First-principles data

When SnGe in Pmma, No. 51 is calculated with AM05, the volume of the conventional unit cell is 116.0 Å³ and the number of formula units Z is 2.

When Mg4MoTeO10 in Amm2 is calculated with MACE-MPA-0 (machine-learned potential), the unit cell volume is 397.8 Å³ and the number of atoms in the cell is 32.

We ran r2SCAN on LaAuAl in Pnma, No. 62 and found that its unit-cell volume is 277.8 Å³ and its number of formula units Z is 4.

We ran r2SCAN+rVV10 on K2HgTe in Fm-3m, No. 225 and found that its volume of the unit cell is 550.4 Å³, its number of formula units Z is 4 and its volume per atom is 34.40 Å³.

When Cu3Rh in Immm is calculated with r2SCAN+rVV10, the volume of the conventional unit cell (Z = 2) is 96.04 Å³.

When orthorhombic nickel germanide in Pnma, No. 62 is calculated with LDA, the unit cell volume (8 atoms) is 101.3 Å³.

We ran r2SCAN on Mo9NiSi6 in I-42m and found that its volume of the conventional unit cell is 445.8 Å³ and its number of atoms in the cell is 32.

We ran PBEsol on Ba2BiSbO2Te3 in Cm and found that its unit-cell volume (Z = 2) is 519.4 Å³.